DFT results

r²SCAN predicts that Tm6TeO12 [R-3] has a distance to the next conduction band of 2.11 eV, a hole mass of 3.9 m_e, a hole density of states mass of 12 m_e and an effective density of valence states at 300 K of 1e+21 per cm³.